PBEsol run on CaAg2Se4 [I41/a, tetragonal] finished: lowest optical phonon at the zone centre (negative if imaginary) = 44.22 cm⁻¹
r2SCAN+U run on SrNi2V2O8 [I41cd, tetragonal] finished: lowest optical vibration at Γ = 53 cm⁻¹
r2SCAN+rVV10 run on AgPuSe2 [P-421m, tetragonal] finished: effective density of valence states at 300 K = 8e+19 per cm³, distance to the next valence band of its spin = 0.00 eV, distance to the valence top of the other spin = 0.45 eV
PBEsol+DMFT run on VS2 [R3m], on the lattice of TaS2 finished: computed band gap = 0.00 eV
r2SCAN+U run on VO2(B) finished: formation energy = -2.46 eV per atom [experiment: VO2 (alpha, monoclinic, P21/c): formation enthalpy = -717.6 kJ/mol (298 K)]
Boltzmann equation in the hybrid HSE06 run on La2MgSnO6 [P21/c] finished: share of the lattice thermal conductivity that is tunnelling between modes at 300 K by the Boltzmann equation in HSE06 = 8.89 %, ratio of the best direction's lattice thermal conductivity to the worst's at 300 K by the Boltzmann equation in HSE06 = 1.23, lattice thermal conductivity in its worst direction at 300 K by the Boltzmann equation in HSE06 = 4.01 W/(m K), mean width of the phonons, as a share of their frequency, at 300 K by the Boltzmann equation in HSE06 = 2.64 %, mean lattice thermal conductivity in HSE06 at 300 K = 4.5 W/(m K)
r²SCAN run on Zr2Pt9Zn [P4/mmm, tetragonal] finished: permittivity at 633 nm (ε1) = 14, permittivity at 633 nm (ε2) = 38
PBEsol+DMFT run on LaRhAs [I41md, tetragonal] finished: largest lasting moment of a d shell in the paramagnet = 0.073 μB, largest instantaneous moment of a d shell = 1.175 μB, mass enhancement of the quasiparticles = 1.070
r2SCAN+rVV10 shifted to the HSE06 gap run on C10H14N8O4S2 [P21/c] finished: refractive index at long wavelengths = 1.73, electronic permittivity = 2.99, refractive index at 589 nm = 1.76, birefringence at long wavelengths = 0.052, birefringence at 589 nm = 0.054, Abbe number = 38
r²SCAN run on TiAu4 [I4/m, tetragonal] finished: states at the Fermi level = 0.38 per eV per atom
r²SCAN run on V5Ru2 [C2/m, monoclinic] finished: field gradient Vzz (Ru) = 3.29 ×10²¹ V/m², field gradient's asymmetry (Ru) = 0.45, quadrupole coupling size (Ru) = 36.5 MHz, highest NQR line (Ru) = 10.6 MHz
r²SCAN run on SrLaGe4 [I-4m2, tetragonal] finished: elastic constant (C11) = 94.5 GPa, elastic constant (C12) = 34.7 GPa, elastic constant (C13) = 42.6 GPa, elastic constant (C33) = 108 GPa, elastic constant (C44) = 30.5 GPa, elastic constant (C66) = 22.9 GPa
HSE12s run on YLa2O4Cl [P4/mmm] finished: volume = 18.3 Å³ per atom
r2SCAN+rVV10 run on Sn11As4 [F-43m] finished: shear modulus = 22 GPa, Young's modulus = 57 GPa
HSE06 run on Zn2Te3O8 [C2/c], interstitial O (remark: further charges may be stable) finished: transition level above valence band (0/-2) = 2.71 eV, transition level below conduction band (0/-2) = 2.04 eV
r2SCAN with hybrid band edges run on La0.6Y0.4O0.91N0.39/GaN (remark: a learned potential made the glass; this method failed a lab check: barrier for electrons) finished: electron barrier = 0.67 eV
r2SCAN+U run on MnF2 [P42/nmc] finished: net magnetic moment = 0.00 μB per atom
r²SCAN run on Sc12MoC7 [R-3, rhombohedral] finished: interband ε2 (0.5 eV) = 40, interband ε2 (0.75 eV) = 26, interband ε2 (1 eV) = 18, interband ε2 (1.25 eV) = 15, interband ε2 (1.5 eV) = 18, interband ε2 (2 eV) = 12
r2SCAN+rVV10 run on PtSnSe4 [P2/m, monoclinic] finished: mean Bader charge (Pt) = 0.19 e, mean Bader charge (Sn) = 1.34 e, mean Bader charge (Se) = -0.38 e
PBEsol run on Ta2NbWO6 [R3, rhombohedral] finished: volume = 11.1 Å³ per atom
r2SCAN's bands fitted to HSE06's (with spin-orbit coupling) run on Ba3V2O8 [R-3m] finished: band gap of the bands used, in HSE06 with spin-orbit coupling = 5.48 eV
r²SCAN run on ThAu2In [Fm-3m, cubic], (110) face, terminated by ThAu2In over ThAu2In finished: surface energy = 1.04 J/m²
r²SCAN run on Pt3CuGa [C2/c, monoclinic] finished: bulk modulus = 216 GPa
r²SCAN run on Na2PbRu3O8 [R3m, rhombohedral] finished: formation energy = -1.30 eV per atom
r²SCAN run on SmPS4 [I41/acd] finished: bulk over shear modulus = 1.84, longitudinal sound speed = 4.50 km/s, transverse sound speed = 2.53 km/s, mean sound speed = 2.81 km/s, Debye temperature = 292 K, minimum lattice thermal conductivity = 0.64 W/(m K)
r²SCAN run on Ag2Ga3Al6 [R-3m, rhombohedral] finished: permittivity at 633 nm (ε1) = -52, permittivity at 633 nm (ε2) = 25
r²SCAN run on SrPt4B4 [I4/m] finished: plasma frequency = 3.67 eV, rms Fermi velocity = 5.85 ×10⁵ m/s, resistivity times mean free path = 22.0 ×10⁻¹⁶ Ω m², lowest plasma frequency = 2.98 eV, highest plasma frequency = 4.77 eV, resistivity times mean free path along best axis = 13.6 ×10⁻¹⁶ Ω m²
r2SCAN+rVV10 run on PtSeS on GaGeTe finished: binding energy = 13.7 meV/Å², spacing = 3.59 Å, interface dipole = 0.228 eV
HSE06 with spin–orbit coupling run on aragonite-type SrCO3, electron carriers finished: highest power factor over relaxation time (300 K) = 3.9 ×10¹⁰ W/(m K² s), highest power factor over relaxation time (600 K) = 11 ×10¹⁰ W/(m K² s), highest power factor over relaxation time (900 K) = 18 ×10¹⁰ W/(m K² s)
r²SCAN run on Sc4Ti3O12 [P1, triclinic] finished: electronic permittivity = 5.36, ionic permittivity = 24.8, refractive index = 2.31, birefringence = 0.081, reflectance below the gap = 0.157, electronic polarisability = 28.7 Å³ per formula unit
r²SCAN run on Ba2AgAu3Zn4 [P-4m2, tetragonal] (remark: metallic, and in good metals electrons carry most of the heat) finished: bulk over shear modulus = 4.63, longitudinal sound speed = 2.99 km/s, transverse sound speed = 1.23 km/s, mean sound speed = 1.39 km/s, Debye temperature = 146 K, minimum lattice thermal conductivity = 0.38 W/(m K)
r2SCAN with HSE06 band edges run on YCuOSe [P4/nmm], V on Cu's site finished: zero phonon line (hole capture at charge 0) = 1.45 eV, relaxation energy (hole capture at charge 0) = 0.56 eV, mean phonon energy (hole capture at charge 0) = 16 meV, lower bound on the Huang Rhys factor (hole capture at charge 0) = 35.7, classical barrier to nonradiative capture (hole capture at charge 0) = 0.35 eV, emission peak if radiative (hole capture at charge 0) = 0.89 eV